Formula  Symmetry  System  measured  Method  Remark  Result
trigonal Ca(OH)2 (hydrated lime)  No. 164  -  bulk modulus 33 GPa  r2SCAN+rVV10, Reuss's bound, as under hydrostatic pressure  -  bulk modulus B 40 GPa
LaCoC  P42/mmc  Gd substituting for La, 1 in 8  -  HSE06  doubtful: it includes the strain energy of another functional's geometry  energy of substitution -3.63 eV